Simulation summary

compound & symmetry & functional & Young's modulus [GPa] & Poisson ratio & density [g/cm³] & hydrostatic bulk modulus [GPa] & bulk over shear modulus \\
\hline
Rh$_{5}$Mg$_{2}$B$_{3}$ & P4/mbm & r2SCAN & 149 & 0.39 & 8.49 & 227 & 4.23 \\